Computed values

We ran DFT-HSE06 on oxygen-site fluorine complexed with tin-site potassium in alpha-stannous oxide and found that its M_tot (q = 0) is 0 Bohr magnetons.
We ran DFT-r2SCAN on SrAu2In intermetallic (P6_3/mmc, #194) and found that its formation energy from the elements is -0.64 eV per atom.